Simulation summary

[r2SCAN+rVV10] triclinic AsTe (space group P-1, #2), at 300 K: median group velocity of heat-carrying phonons along the direction of lowest thermal conductivity = 0.87 km s⁻¹, median phonon scattering time for heat-carrying modes in the direction of poorest heat conduction = 6.6 ps
[r2SCAN+rVV10] rhombohedral VBSe3 (space group R-3, #148), at 300 K: median group velocity of heat-carrying phonons along the direction of lowest thermal conductivity = 1.5 km s⁻¹, median phonon scattering time for heat-carrying modes in the direction of poorest heat conduction = 32 ps
[r²SCAN] monoclinic SrCuCrS3 (space group P2_1/m, #11), at 600 K: median group velocity of heat-carrying phonons along the direction of lowest thermal conductivity = 2.2 km s⁻¹, median phonon scattering time for heat-carrying modes in the direction of poorest heat conduction = 8.2 ps
[r²SCAN] monoclinic La2Ti2O5Se2 (space group C2/m, #12), at 300 K: median group velocity of heat-carrying phonons along the direction of lowest thermal conductivity = 2.2 km s⁻¹, median phonon scattering time for heat-carrying modes in the direction of poorest heat conduction = 33 ps